| Crystal | Space group | Case | Theory | Remark | Result |
|---|---|---|---|---|---|
| monoclinic InGaZnO₄ | P2/m, no. 10 | N_O–W_In pair, an ordered alloy | DFT-HSE06 | N_O–W_In(+5) is lower with its parts further apart; the host may rearrange around N_O–W_In(+5); N_O–W_In(+5) may not be converged | metastable (+6/+5) charge transition level above the VBM 0.02 eV; metastable (+6/+5) charge transition level below the CBM 2.96 eV; metastable (+5/+4) charge transition level above the VBM 0.48 eV; metastable (+5/+4) charge transition level below the CBM 2.50 eV |
| bixbyite In₂O₃ | Ia3̄, no. 206 | Vac_In–Fᵢ pair | DFT-HSE06 | v_In–F_i(0) can rearrange into a lower defect; the host may rearrange around v_In–F_i(0); v_In–F_i can rearrange into a lower defect | metastable (0/-1) charge transition level above the VBM 2.05 eV; metastable (0/-1) charge transition level below the CBM 0.55 eV |